{"compound": "Pd12P5", "space_group": "I4/m", "method": "r2SCAN meta-GGA", "bare Drude plasma energy [eV]": 3.29, "lowest principal unscreened plasma frequency [eV]": 3.15, "lowest-energy plasmon [eV]": 16.74, "quasi-static Q_LSPR (−ε_1/ε_2) at 633 nm": 0.02, "fraction of incident sunlight absorbed by an opaque specimen [%]": 44, "visible transmittance T_vis at a film thickness of 10 nm [%]": 26}
{"compound": "rhombohedral BaMg₂P₂O₈", "space_group": "R3̄", "system": "(011̄2) surface plane, outermost layer O, subsurface Mg, O and O, from the bulk band edges", "method": "HSE06 hybrid DFT", "surface ionization potential (IP) [eV]": 7.43}
{"compound": "tetragonal BeRh₂Co", "space_group": "P4/mmm", "method": "r2SCAN meta-GGA", "V/N [Å3/atom]": 11.6}
{"compound": "orthorhombic CuSc₆C₄", "space_group": "Cmcm", "method": "r2SCAN meta-GGA", "lightness (L*)": 73, "a* value": -3, "CIE b*": 3, "C* (CIELAB color)": 4}
{"compound": "Y2Rh4IrB4", "space_group": "Fmmm", "method": "r2SCAN meta-GGA", "principal EFG component V_zz at the Y site [×10²¹ V/m²]": 7.20, "asymmetry parameter η of the Y EFG tensor": 0.73, "principal EFG component V_zz at the B site [×10²¹ V/m²]": 0.88, "asymmetry parameter η of the B EFG tensor": 1, "absolute value of eQV_zz/h at the boron nucleus [MHz]": 0.861, "highest pure quadrupole resonance frequency of boron [MHz]": 0.496}
{"compound": "ZrAsS", "space_group": "Immm", "method": "r2SCAN meta-GGA", "bulk elastic modulus [GPa]": 107}
{"compound": "monoclinic RhNiY₂O₆", "space_group": "P2₁/c", "method": "r2SCAN+U", "F_vib(50 K) [meV atom⁻¹]": 62, "F_vib(100 K) [meV atom⁻¹]": 61, "F_vib(200 K) [meV atom⁻¹]": 52, "F_vib(298 K) [meV atom⁻¹]": 36, "F_vib(600 K) [meV atom⁻¹]": -51, "F_vib(1000 K) [meV atom⁻¹]": -222}
{"compound": "tetragonal SnZn₂SiAs₄", "space_group": "I4̄", "method": "r2SCAN with HSE06 band edges", "p-type pinning energy E_pin(p) − E_VBM [eV]": -0.22, "n-type doping limit (E_CBM − E_F) [eV]": 0.16}
{"compound": "orthorhombic Sn₂CuCoSc₂", "space_group": "Pmc2₁", "method": "r2SCAN meta-GGA", "theoretical bandgap energy [eV]": 0.00}
{"compound": "monoclinic IrBrCl₂", "space_group": "Cm", "method": "r2SCAN+rVV10", "electron band mass [m₀]": 1.80}
{"compound": "trigonal CdPbS₂", "space_group": "P3m1", "method": "DFT-LDA", "theoretical direct gap E_g,dir [eV]": 1.716}
{"compound": "CuSbF6", "space_group": "Fm-3m", "method": "r2SCAN meta-GGA", "V/N [Å3/atom]": 16.4}